DFT results

Compound, Space group, Theory, Result
CrNi2K2F9, "P4mm, no. 99", GGA-PBE, unit-cell volume (14 atoms) 193.6 Å³
CdCaSrS3, "C2/c, no. 15", r²SCAN, unit-cell volume (24 atoms) 567.5 Å³